Crystal & Space group & Functional & Result \\
\hline
tetragonal CuSrAs2 & #139 & r2SCAN & average Bader volume of Sr 18.9 Å^3; average Bader volume of Cu 13.4 Å^3; average Bader volume of As 27.1 Å^3 \\
triclinic (NH3OH)C3H2O2N9 & #1 & r2SCAN+rVV10 & average Bader volume of C 5.3 Å^3; average Bader volume of H 2.3 Å^3; average Bader volume of O 14.7 Å^3; average Bader volume of N 12.6 Å^3 \\
rhombohedral BiY3Li4Se8 & #166 & r2SCAN & average Bader volume of Li 4.1 Å^3; average Bader volume of Y 15.1 Å^3; average Bader volume of Bi 22.4 Å^3; average Bader volume of Se 36.5 Å^3 \\
monoclinic ordered Rb0.2K0.8H & #12 & r2SCAN & average Bader volume of Rb 31.1 Å^3; average Bader volume of K 24.4 Å^3; average Bader volume of H 21.3 Å^3 \\
orthorhombic Sc4C2Sb & #63 & r2SCAN & average Bader volume of Sc 11.5 Å^3; average Bader volume of C 19.3 Å^3; average Bader volume of Sb 35.4 Å^3 \\
hexagonal SnZr4GeC2 & #187 & r2SCAN & average Bader volume of Zr 13.9 Å^3; average Bader volume of Sn 28.7 Å^3; average Bader volume of Ge 24.6 Å^3; average Bader volume of C 14.9 Å^3 \\
Hf2Pt3Zn & P4mm & r2SCAN & average Bader volume of Hf 12.4 Å^3; average Bader volume of Pt 21.3 Å^3; average Bader volume of Zn 13.6 Å^3 \\
monoclinic V3O5F3 & #9 & r2SCAN+U & average Bader volume of V 6.8 Å^3; average Bader volume of O 12.9 Å^3; average Bader volume of F 12.7 Å^3 \\